When rhombohedral LaAuO₂ (R3̄m) is calculated with r2SCAN, the principal EFG component Vzz at the La site is 27.3 ×10²¹ V/m², the η of the EFG at La is 0.00, the magnitude of the La quadrupole coupling constant is 136 MHz, the highest La NQR frequency is 29.1 MHz, the principal EFG component Vzz at the O site is 9.46 ×10²¹ V/m² and the η of the EFG at O is 0.00.

We ran r2SCAN on monoclinic HfTaNiSi₂ (C2/m) and found that its 11 component of the elastic stiffness tensor in Voigt notation is 365 GPa, its 12 component of the elastic stiffness tensor in Voigt notation is 142 GPa, its 13 component of the elastic stiffness tensor in Voigt notation is 109 GPa, its 22 component of the elastic stiffness tensor in Voigt notation is 297 GPa, its 23 component of the elastic stiffness tensor in Voigt notation is 158 GPa and its 33 component of the elastic stiffness tensor in Voigt notation is 340 GPa.